Q: What does DFT-r2SCAN give for the F 1s core level of CuRhF6 (space group R-3) (reference: LiF, in space group 225)?
A: The XPS chemical shift is 0.55 eV, the initial-state shift is 3.45 eV and the screening correction to the initial-state core-level shift is -2.90 eV.